First-principles data

crystal, symmetry, method, formation energy [eV per atom]
BaAg2SnS2Te2, "C2, no. 5", HSE, -0.76
Sr3NiAg, "C2/m, no. 12", MACE-MPA-0 (machine-learned potential), -0.14